In3Al2As4Sb [R3m] by r2SCAN+SOC → cell volume (hexagonal axes) 821.7 Å³, number of atoms in the cell 30
InGa2AlSb4 [Pm] by PBE → cell volume (8 atoms) 253.3 Å³
Cu2WSe4 [I-42m] by r2SCAN+rVV10 → cell volume (Z = 2) 328.7 Å³, volume per atom 23.48 Å³
MAX-phase Ta2GaC by r²SCAN → cell volume (8 atoms) 113.3 Å³
Y2NbRu3 [Cmmm] by PBEsol → cell volume 213.2 Å³, number of formula units Z 2
PaCAs [P4/nmm] by r²SCAN → cell volume 102.2 Å³, number of atoms in the cell 6, volume per atom 17.04 Å³
CsHgScSe3 [Cmcm] by r2SCAN+rVV10 → cell volume (Z = 4) 697.7 Å³
HfNi3H4 [Pmn21] by r²SCAN → cell volume 126.6 Å³, number of atoms in the cell 16
NiCu [P4/nmm] by MEAM (force field) → cell volume 45.37 Å³, number of formula units Z 2, volume per atom 11.34 Å³
Sc2SbS [R-3m] by SCAN → cell volume (hexagonal axes, Z = 3) 253.4 Å³, volume per atom 21.11 Å³
NbMo2WS8 [Imm2] by GFN1-xTB (tight binding) → cell volume (Z = 2) 411.3 Å³
β-PbO2 by PBE → cell volume 88.86 Å³, number of atoms in the cell 6, volume per atom 14.81 Å³